First-principles data

Within r2SCAN, Cu3NbSe3S (space group R3m) is found to have a unit cell volume (hexagonal axes, 24 atoms) of 531.8 Å³ and a volume per atom of 22.16 Å³.
TaVB3 (space group Cmcm, No. 63) was studied in r2SCAN, where its volume of the unit cell equals 182.0 Å³ and its number of atoms in the cell equals 20.
Within HSE06, double perovskite NaLaMgWO6 (space group C2/m, No. 12) is found to have a cell volume V (Z = 4) of 479.6 Å³.
Sn3NO4F3 (space group R3) was studied in PET-OMAD-S (machine-learned potential), where its cell volume V (hexagonal axes, Z = 3) equals 565.4 Å³.
BaMg9Rh2 (space group I41/amd, No. 141) was studied in r2SCAN, where its conventional cell volume (Z = 4) equals 1069 Å³.
YRe2SiC (space group Cmcm, No. 63) was studied in r2SCAN, where its cell volume V equals 310.0 Å³ and its number of formula units Z equals 4.
In2SnSe (space group Pmn21, No. 31) was studied in r2SCAN, where its volume of the unit cell (8 atoms) equals 265.7 Å³.
Within LDA, KInCu2O4 (space group Amm2) (remark: doubtful: the cells may be in different spin or electronic states, so their differences needn't come from the stated change) is found to have a unit cell volume (16 atoms) of 199.1 Å³.
Within optB86b-vdW, KSi2P3 (space group C2/c) is found to have a cell volume V of 2155 Å³, a number of atoms in the cell of 96 and a volume per atom of 22.45 Å³.
Within r2SCAN, Nb3SnH2 (space group Ama2, No. 40) is found to have a cell volume (Z = 4) of 319.2 Å³.
Within r2SCAN, Li2TeBr4I2 (space group I4/m) is found to have a conventional cell volume (18 atoms) of 659.3 Å³.
Within r²SCAN+SOC, Si4Ge3Sn (space group Pm, No. 6) is found to have a unit cell volume (8 atoms) of 181.7 Å³.
Within HSE06, Zn2Pb2BiAsSb2 (space group P1) is found to have a cell volume of 256.8 Å³ and a number of atoms in the cell of 8.
LiC (space group Immm, No. 71) was studied in PBE, where its cell volume (8 atoms) equals 93.98 Å³.
body-centered cubic Nb was studied in MACE-MPA-0 (machine-learned potential), where its unit cell volume (2 atoms) equals 36.50 Å³.
TlPrTe2 (space group R-3m, No. 166) was studied in r²SCAN+rVV10, where its unit cell volume (hexagonal axes) equals 436.3 Å³, its number of atoms in the cell equals 12 and its volume per atom equals 36.36 Å³.
Within r²SCAN+U, CsFeO2 (space group I-42d) is found to have a unit cell volume of 296.6 Å³ and a number of formula units Z of 4.
Within MS0, HgCd3Se2Te2 (space group P3m1, No. 156) is found to have a cell volume (8 atoms) of 254.0 Å³.
MnFeNi (space group Imm2, No. 44) was studied in PBEsol (remark: doubtful), where its conventional cell volume equals 63.39 Å³ and its number of atoms in the cell equals 6.
Within PBEsol, HfTiV2N4 (space group R3m) is found to have a unit cell volume (hexagonal axes) of 225.7 Å³ and a number of atoms in the cell of 24.
Ti2C (space group Pnma) was studied in r2SCAN, where its unit cell volume (12 atoms) equals 159.0 Å³.
Within HSE06, Ta2NiMo6 (space group C2/m, No. 12) is found to have a cell volume V of 279.6 Å³ and a number of formula units Z of 2.
Within MACE-MPA-0+D3(BJ) (machine-learned potential), La2Se3 (space group R-3c, No. 167) is found to have a unit-cell volume (hexagonal axes) of 972.5 Å³ and a number of atoms in the cell of 30.
Sr2P2S6 (space group P21/c, No. 14) was studied in r²SCAN+rVV10, where its unit-cell volume (Z = 2) equals 472.4 Å³ and its volume per atom equals 23.62 Å³.
Within SevenNet-l3i5 (machine-learned potential), Co5Pd3 (space group Pm, No. 6) is found to have a unit cell volume (8 atoms) of 102.7 Å³.
Within EAM (force field), NiCu2 (space group Immm, No. 71) is found to have a volume of the conventional unit cell of 69.15 Å³ and a number of formula units Z of 2.
Within r2SCAN, PbCuF4 (space group I4/mcm, No. 140) is found to have a conventional cell volume (Z = 4) of 352.8 Å³.
TiNbPb2As2 (space group P4mm, No. 99) was studied in PBEsol, where its unit cell volume equals 125.1 Å³ and its number of formula units Z equals 1.
Within PBEsol, Cs2SiCl6 (space group Fm-3m, No. 225) is found to have a conventional cell volume of 1044 Å³, a number of atoms in the cell of 36 and a volume per atom of 28.99 Å³.
hexagonal La2O2S (space group P-3m1) was studied in optB86b-vdW, where its unit cell volume (5 atoms) equals 97.80 Å³ and its volume per atom equals 19.56 Å³.
Within r²SCAN+D3(BJ)-ATM, ZnAlPS (space group R3m, No. 160) is found to have a unit cell volume (hexagonal axes) of 237.9 Å³ and a number of atoms in the cell of 12.
Ge2MoO7 (space group P21/c, No. 14) was studied in r²SCAN+rVV10, where its cell volume V equals 404.8 Å³ and its number of atoms in the cell equals 40.